Calculated properties

formula & symmetry & functional & result \\
\hline
KAg$_5$Cl$_8$ & P$\bar{1}$ & HSE06 & sizes of the largest moments within atomic spheres (Ag) 0.31 μB; sizes of the largest moments within atomic spheres (Cl) 0.13 μB \\
Ba2(OH)2IBr & P3m1 & r2SCAN shifted to the HSE06 gap with spin–orbit coupling & onset of direct absorption at 1 per μm 5.09 eV; computed onset above band gap 0.66 eV; onset of direct absorption at 10 per μm 5.62 eV; direct absorption at 589 nm 0.00 per μm; efficiency of an ideal solar cell 0.5 μm thick by direct absorption 0.0 % \\